## TiMn4Al3 (R-3m)
r2SCAN results
mass density: 5.09 g/cc
energy relative to the most stable decomposition products: -1 meV per atom
cohesive energy per atom: 3.87 eV/atom
density of states at the Fermi level: 0.37 per eV per atom

## Ag2MgSnTe4 (I-4)
r2SCAN results
mass density: 5.36 g/cc
energy relative to the most stable decomposition products: -1 meV per atom
cohesive energy per atom: 2.86 eV/atom